First-principles data

* CuI₃ in P1̄, #2: r2SCAN+rVV10 energy of cohesion 2.21 eV atom⁻¹, density of states at the Fermi level 0.12 per eV per atom, bare Sommerfeld coefficient 1.12 mJ/(mol K²), D_calc 5.45 g/cm^3, heat of formation with spin-orbit effects included -0.086 eV atom⁻¹
* AgIn₇ in Fm3̄m, #225: r²SCAN energy of cohesion 2.43 eV atom⁻¹, density of states at the Fermi level 0.39 per eV per atom, bare Sommerfeld coefficient 7.36 mJ/(mol K²), D_calc 7.58 g/cm^3
* As₂MgNi₂Pu in P3̄m1, #164: r²SCAN energy of cohesion 4.08 eV atom⁻¹, density of states at the Fermi level 0.74 per eV per atom, bare Sommerfeld coefficient 10.38 mJ/(mol K²), D_calc 9.01 g/cm^3, heat of formation with spin-orbit effects included -0.738 eV atom⁻¹
* BiIn₇Sn₄ in C2/m, #12: r²SCAN energy of cohesion 2.64 eV atom⁻¹, density of states at the Fermi level 0.46 per eV per atom, bare Sommerfeld coefficient 13.0 mJ/(mol K²), D_calc 7.48 g/cm^3, heat of formation with spin-orbit effects included 0.037 eV atom⁻¹
* Nb4VMn5 in P4/mmm: r²SCAN energy of cohesion 4.66 eV atom⁻¹, density of states at the Fermi level 0.58 per eV per atom, bare Sommerfeld coefficient 13.8 mJ/(mol K²), D_calc 8.08 g/cm^3
* BiPo₃Sb in R3m, #160: r2SCAN+rVV10 energy of cohesion 2.63 eV atom⁻¹, density of states at the Fermi level 0.005 per eV per atom, bare Sommerfeld coefficient 0.060 mJ/(mol K²), D_calc 8.90 g/cm^3, heat of formation with spin-orbit effects included -0.043 eV atom⁻¹
* Cr₅Ir₆Rh in Immm, #71: r²SCAN energy of cohesion 5.71 eV atom⁻¹, density of states at the Fermi level 0.82 per eV per atom, bare Sommerfeld coefficient 23.3 mJ/(mol K²), D_calc 15.37 g/cm^3, heat of formation with spin-orbit effects included -0.242 eV atom⁻¹
* TaNb4Mn5 in P4/mmm: r²SCAN energy of cohesion 4.99 eV atom⁻¹, density of states at the Fermi level 0.29 per eV per atom, bare Sommerfeld coefficient 6.8 mJ/(mol K²), D_calc 9.68 g/cm^3, heat of formation with spin-orbit effects included -0.014 eV atom⁻¹
* Cs2Pd2NpTe4 in C2/m: r2SCAN+rVV10 energy of cohesion 3.77 eV atom⁻¹, density of states at the Fermi level 0.55 per eV per atom, bare Sommerfeld coefficient 11.52 mJ/(mol K²), D_calc 6.76 g/cm^3
* N₈Na₄NpTa₃ in R3̄m, #166: r²SCAN energy of cohesion 5.53 eV atom⁻¹, density of states at the Fermi level 0.17 per eV per atom, bare Sommerfeld coefficient 6.6 mJ/(mol K²), D_calc 8.16 g/cm^3, heat of formation with spin-orbit effects included -1.108 eV atom⁻¹
* YbCmO₄ in R3̄m, #166: r²SCAN energy of cohesion 5.76 eV atom⁻¹, density of states at the Fermi level 0.69 per eV per atom, bare Sommerfeld coefficient 1.96 ×10⁻⁴ k_B/K per atom, D_calc 10.71 g/cm^3, net magnetic moment 4 μB per formula unit, heat of formation with spin-orbit effects included -2.964 eV atom⁻¹
* AuIn8Sn2 in C2/m: r²SCAN energy of cohesion 2.66 eV atom⁻¹, density of states at the Fermi level 0.43 per eV per atom, bare Sommerfeld coefficient 11.1 mJ/(mol K²), D_calc 7.71 g/cm^3, heat of formation with spin-orbit effects included -0.015 eV atom⁻¹